{"formula": "CdVCe₂As₂O₂", "sg": "#115", "xc": "DFT-r2SCAN", "saturation magnetisation μ_0M_s [T]": 0.38, "DOS spin polarization at E_F [%]": 100}
{"formula": "PaCuLiS₃", "sg": "#11", "xc": "DFT-r2SCAN", "occupied S 3p band center relative to the valence band maximum [eV]": -4.09}
{"formula": "PtMg₂BaSi", "sg": "#107", "xc": "DFT-r2SCAN", "N_5d(E_F) of Ba in states/(eV·Ba atom)": 0.56, "N_5d(E_F) of Pt in states/(eV·Pt atom)": 0.14, "N_3p(E_F) of Si in states/(eV·Si atom)": 0.53}
{"formula": "MgHf4Co5", "sg": "P4/mmm", "xc": "DFT-r2SCAN", "mean Bader effective charge Q_B of Mg [e]": 1.55, "mean Bader effective charge Q_B of Hf [e]": 1.37, "mean Bader effective charge Q_B of Co [e]": -1.41}